Calculations on rhombohedral Sr2TlRbI6 (space group R3) with r2SCAN+rVV10 yield a cell volume V (hexagonal axes) of 1430 Å³ and a number of formula units Z of 3. Calculations on trigonal titanium orthosilicate (TiSiO4) (space group P321) with PBEsol yield a unit cell volume of 227.8 Å³ and a number of atoms in the cell of 12. With r2SCAN+rVV10, we obtain for tetragonal Cd2GeS4 (space group I-42m) a volume of the conventional unit cell of 346.8 Å³ and a number of formula units Z of 2. Calculations on ScSiSe3 (space group R-3) with r2SCAN+rVV10 yield a unit cell volume (hexagonal axes, Z = 6) of 729.3 Å³. Calculations on tetragonal InCd2AgS4 (space group I-42m) with HSE06 yield a unit cell volume (16 atoms) of 402.1 Å³. With PBEsol, we obtain for SiGe3 (space group P-4m2) a cell volume (4 atoms) of 88.76 Å³ and a volume per atom of 22.19 Å³. Calculations on cubic PdBaP (space group P213) with r2SCAN yield a volume of the conventional unit cell of 287.6 Å³ and a number of formula units Z of 4. Calculations on wurtzite ZnO (space group P63mc) with PBEsol yield a cell volume (Z = 2) of 47.11 Å³ and a volume per atom of 11.78 Å³.